Simulation summary

## tetragonal Bi2 Pd1 Sr1 (P4/nmm, no. 129)
r2SCAN+rVV10 results
cell volume (8 atoms): 225.9 Å³

## tetragonal Ag1 Cu1 Si2 Sr1 (I-4m2, no. 119)
DFT-r2SCAN results
cell volume (Z = 2): 187.7 Å³